First-principles data

Calculations on wurtzite-stannite Cu2CdGeS4 [#31] with r2SCAN+rVV10 yield a conventional cell volume (16 atoms) of 312.5 Å³ and a volume per atom of 19.53 Å³.

With r2SCAN+U+rVV10, we obtain for BiCoGeO5 [P21/c] a unit cell volume (32 atoms) of 351.7 Å³ and a volume per atom of 10.99 Å³.

Calculations on Mg3Zn2 [#71] with PET-MAD-S 1.6 (machine-learned potential) yield a volume of the unit cell (10 atoms) of 190.2 Å³ and a volume per atom of 19.02 Å³.

With r2SCAN+rVV10, we obtain for Tl2Ge(BO3)2 [R-3] a conventional cell volume (hexagonal axes) of 459.4 Å³, a number of atoms in the cell of 33 and a volume per atom of 13.92 Å³.

With MS0, we obtain for Zr3SiO8 [I-42m] a cell volume (Z = 2) of 258.6 Å³.

Calculations on IrCuO4 [I41md] with PET-OMat-S (machine-learned potential) yield a cell volume (Z = 4) of 253.7 Å³.

With r2SCAN, we obtain for YbC6 [#194] a unit cell volume of 142.7 Å³ and a number of formula units Z of 2.

With rev-vdW-DF2, we obtain for Sn3O4 [#14] a volume of the unit cell of 235.1 Å³ and a number of atoms in the cell of 14.

Calculations on Sr4RhSbO8 [#12] with PBE yield a volume of the unit cell of 424.8 Å³ and a number of atoms in the cell of 28.

With PET-OMAD-S (machine-learned potential), we obtain for Ca3AlN3 [#123] a unit cell volume of 110.4 Å³, a number of atoms in the cell of 7 and a volume per atom of 15.77 Å³.

With r2SCAN, we obtain for μ-Nb6Ni7 a unit cell volume (hexagonal axes, Z = 3) of 533.3 Å³ and a volume per atom of 13.67 Å³.

With WC, we obtain for BaPbZr2O6 [#123] a cell volume (10 atoms) of 144.8 Å³.

Calculations on Si4GeSn3 [#3] with SOGGA yield a unit cell volume (8 atoms) of 200.1 Å³ and a volume per atom of 25.01 Å³.

Calculations on SbAs [P213] with r2SCAN+rVV10 yield a unit cell volume of 225.1 Å³ and a number of atoms in the cell of 8.

With r2SCAN, we obtain for KF [#194] a unit cell volume of 74.68 Å³ and a number of atoms in the cell of 4.

Calculations on AgAl3 [#221] with EAM (force field) yield a volume of the conventional unit cell of 66.78 Å³ and a number of atoms in the cell of 4.

Calculations on Rh6SiB2 [Immm] with r2SCAN yield a unit cell volume (36 atoms) of 424.1 Å³.

With PBEsol, we obtain for Zn4Se3S [#215] a unit cell volume of 172.7 Å³ and a number of formula units Z of 1.

Calculations on Sb2Te3 [Pnma] with r2SCAN+D3(BJ) yield a conventional cell volume of 670.3 Å³ and a number of atoms in the cell of 20.

With PET-OMat-S (machine-learned potential), we obtain for YMnRh2 [#123] a cell volume of 68.14 Å³ and a number of formula units Z of 1.

With PBEsol, we obtain for AgNO3 [#160] a unit cell volume (hexagonal axes, Z = 3) of 181.3 Å³.

With r2SCAN+U, we obtain for Li3Ag2FeCl8 [P-3m1] a unit cell volume (14 atoms) of 300.4 Å³ and a volume per atom of 21.46 Å³.

Calculations on BaCoNiAs2 [#119] with r2SCAN yield a unit-cell volume (Z = 2) of 199.4 Å³.

With r2SCAN+rVV10, we obtain for Ag2AuSbTe3 [#9] a unit cell volume (Z = 4) of 782.9 Å³.